Simulation summary

When BaAg2S2 [I4/mmm, #139] is calculated with r²SCAN, the bulk over shear modulus is 2.57, the longitudinal sound speed is 3.87 km/s, the transverse sound speed is 1.96 km/s, the mean sound speed is 2.20 km/s, the Debye temperature is 231 K and the minimum lattice thermal conductivity is 0.54 W/(m K).
We ran HSE on In2Se2S (101) [I41md, #109] (terminated by half a plane of In over S, from the bulk band edges) and found that its surface electron affinity is 4.33 eV.
When SrIr2Ga9 [P6/mmm, #191] is calculated with r²SCAN, the mean interband ε2 from 800 to 2500 nm is 16.
We ran r2SCAN+rVV10 on non-crystalline ZnO-In2O3-SnO2-Ga2O3 (molar ratio 57.1:16.1:18.6:8.1) (remark: a learned potential made the glass) and found that its mean Born charge (Ga) is 2.96 e, its mean Born charge (In) is 3.26 e, its mean Born charge (O) is -2.10 e, its mean Born charge (Sn) is 3.95 e and its mean Born charge (Zn) is 2.15 e.